Calculated properties

## monoclinic Hf$_2$TiSe$_4$Te$_2$ (Cm)
r2SCAN+D3(BJ) results
volume of the conventional unit cell: 471.4 Å³
number of formula units Z: 2

## MgCd2SeTe2 (P3m1)
GGA-PBEsol results
unit cell volume (6 atoms): 189.2 Å³

## tetragonal LaPt$_3$B (P4mm)
r²SCAN results
cell volume: 83.85 Å³
number of formula units Z: 1

## cubic Fr$_2$CuInCl$_6$ (Fm$\bar{3}$m)
r2SCAN+rVV10 results
cell volume V: 1066 Å³
number of formula units Z: 4

## monoclinic InZr$_2$Te$_4$ (P2/m)
r²SCAN results
unit-cell volume (7 atoms): 238.6 Å³
volume per atom: 34.09 Å³

## tetragonal CaAg$_5$F$_8$ (I$\bar{4}$)
r²SCAN results
volume of the conventional unit cell (28 atoms): 378.0 Å³
volume per atom: 13.50 Å³

## orthorhombic Mo$_2$N$_3$ (Cmcm)
GGA-PBEsol results
conventional cell volume (20 atoms): 212.8 Å³
volume per atom: 10.64 Å³

## hexagonal Ta$_4$VN$_5$ (P$\bar{6}$m2)
DFT-LDA results
unit cell volume (Z = 1): 101.0 Å³
volume per atom: 10.10 Å³

## LiSr2Be2AlO6 (P-3m1)
r²SCAN results
unit cell volume (Z = 1): 129.2 Å³
volume per atom: 10.77 Å³

## orthorhombic Hf$_2$ZrVN$_4$ (Pmm2)
r2SCAN+SOC results
volume of the conventional unit cell: 88.20 Å³
number of formula units Z: 1

## orthorhombic Rb$_2$Te$_3$ (Cmc2$_1$)
r2SCAN+rVV10 results
volume of the conventional unit cell: 811.0 Å³
number of atoms in the cell: 20

## rhombohedral BiAlO$_3$ (R3m)
PET-OMat-S (machine-learned potential) results
volume of the conventional unit cell (hexagonal axes): 172.5 Å³
number of formula units Z: 3

## tetragonal TiGeO$_4$ (I$\bar{4}$m2)
mBEEF results
cell volume V (12 atoms): 131.5 Å³
volume per atom: 10.96 Å³

## Ca3Y (Pm-3m)
HSE results
unit cell volume: 162.5 Å³
number of atoms in the cell: 4

## Na2PdP2O7 (C2/c)
r2SCAN+rVV10 results
volume of the unit cell: 601.4 Å³
number of atoms in the cell: 48

## rhombohedral Li$_3$NbSeTe$_3$ (R3m)
AM05 results
cell volume V (hexagonal axes): 629.8 Å³
number of formula units Z: 3